DFT results

r2SCAN meta-GGA predicts that amorphous Zr32Si17Te51 oxide (remark: a learned potential made the glass) has a static dielectric constant of 14.9.

r²SCAN+rVV10 predicts that C16H22N2O5 [P1] has a N 2p electron count per atom (filled states) of 3.9 and a mean energy of the filled nitrogen 2p states measured from the valence band edge of -5.37 eV.

r2SCAN meta-GGA predicts that Pd8 Sn2 Ti1 [C2/m] has a titanium electric field gradient (Vzz) of -1.83 ×10²¹ V/m², an asymmetry parameter η of the Ti EFG tensor of 0.35, an absolute value of eQV_zz/h at the titanium nucleus of 10.9 MHz, a highest Ti NQR frequency of 2.31 MHz, a tin electric field gradient (Vzz) of 9.59 ×10²¹ V/m² and an asymmetry parameter η of the Sn EFG tensor of 0.81.

HSE06 hybrid DFT gives B5 H2 K3 O10 [Fdd2] a calculated minimum direct energy gap of 6.70 eV and a calculated electronic band gap Eg with SOC included of 6.69 eV.

r2SCAN meta-GGA predicts that Cu1 S2 V1 [P6_3/mmc] has a dE_g/dP of -18.4 meV/GPa, a calculated volume deformation potential of the band gap aV of 1.10 eV, a logarithmic volume derivative of the magnetic moment of 5.79 and a bulk modulus of 59.8 GPa.

HSE06 hybrid DFT predicts that VP (vanadium phosphide) [I4_1md] has a lowest Γ-point phonon frequency excluding acoustic modes (imaginary reported as negative) of 240.3 cm⁻¹.

r2SCAN meta-GGA gives Ba1 P1 Ru1 [P4/nmm] a mean density of states in a window of roughly ±0.2 eV centred on EF of 0.571 states/eV per atom, a ħω_p (directional average) of 2.397 eV, an intraband plasma energy for polarisation parallel to the basal plane of 2.673 eV, a c-axis unscreened plasma energy of 1.717 eV, a ρ0λ averaged over transport directions of 28.64 10⁻¹⁶ Ω m² and a ρλ figure of merit for basal-plane transport of 23.39 10⁻¹⁶ Ω m².

r²SCAN+rVV10 gives Cu1 Fe1 Ni1 Te3 [P2_1/m] a bulk layer spacing d of 6.65 Å and a shortest interlayer contact distance d_min of 3.77 Å.

r²SCAN+U gives Co1 O6 Sn1 Sr2 [P4/mmm] an elastic tensor component C11 of 299 GPa, an elastic tensor component C12 of 81.9 GPa, an elastic tensor component C13 of 93.9 GPa, an elastic tensor component C33 of 313 GPa, an elastic tensor component C44 of 87.7 GPa and an elastic tensor component C66 of 89.4 GPa.

r²SCAN+rVV10 predicts that Sb2 Sr1 Zn1 [P4/nmm] has a position of the reflectivity dip of 620 nm and a reflectivity at the dip wavelength of 27 %.

r2SCAN meta-GGA gives Fe1 Ge1 Mn1 [P-62m] a net magnetization of 1.74 Bohr magnetons per atom.

r²SCAN+U gives Ge1 Mn1 O12 S3 [R3c] an absolute value of eQV_zz/h at the germanium nucleus of 5.23 MHz, a highest Ge NQR frequency of 0.871 MHz, a sulfur electric field gradient (Vzz) of -4.38 ×10²¹ V/m², an asymmetry parameter η of the S EFG tensor of 0.31, an absolute value of eQV_zz/h at the sulfur nucleus of 7.35 MHz and a highest S NQR frequency of 3.73 MHz.

r2SCAN meta-GGA gives As1 Co2 Sn1 [P2_1/c] a N(EF) with SOC of 0.10 per eV per atom.

r²SCAN+rVV10 predicts that MnS2 [C2/m] has an E_above_hull of 0.0 meV atom⁻¹, a cohesive energy (E_coh) of 4.00 eV atom⁻¹ and a crystallographic density Dx of 3.57 g/cm3. When MnS2 (pyrite type (C2), Pa-3) is measured, the density is 3.465 g/cm³.

r2SCAN meta-GGA gives Ba2AgZn4Al3 [P-4m2] a heat of formation of -0.23 eV atom⁻¹.

r²SCAN+rVV10 gives a V2C (111)/MgO (100) junction a minimum distance across the interface d_min of 1.94 Å and a potential step due to the interface dipole of 1.82 eV.

r2SCAN meta-GGA gives Ba3Sc2O5Se [P4/mmm] an rms displacement of Ba along c at 298 K of 0.094 Å, a u_rms,⊥c(Ba, 298 K) of 0.086 Å, an rms displacement of Sc along c at 298 K of 0.075 Å, a u_rms,⊥c(Sc, 298 K) of 0.067 Å, an rms displacement of O along c at 298 K of 0.108 Å and a u_rms,⊥c(O, 298 K) of 0.089 Å.

DD-r²SCANH+SOC gives Ba1 I1 Lu1 O6 [P312] (+3% biaxial strain in the (0001) plane, other dimensions held) a calculated Eg (direct) of 5.684 eV.

r2SCAN meta-GGA predicts that S4 Sn1 Ti2 [C2/m] has a DOS at EF of 0.45 per eV per atom.

r²SCAN with HSE06 band edges gives a HfTi electrode on a-HfSiO4 (remark: a learned potential made the glass; doubtful) a hole Schottky barrier of 4.74 eV.

SCAN predicts that Nb1 O8 Ru3 [C2/m] (at 5 GPa) has a calculated electronic band gap of 0.00 eV.

r2SCAN meta-GGA predicts that Ce1 Mn2 Na3 Se6 [C2/m] has a site-projected magnetic moment of Ce of 0.37 Bohr magnetons and a site-projected magnetic moment of Mn of 4.21 Bohr magnetons.

r2SCAN meta-GGA predicts that CaMgGe [Pnma] has an E_above_hull of 0.0 meV atom⁻¹, a cohesive energy (E_coh) of 3.22 eV atom⁻¹ and a crystallographic density Dx of 3.28 g/cm3.

r2SCAN meta-GGA gives ilmenite-type zinc metatitanate [R-3] a cell volume per atom of 10.3 Å³/atom.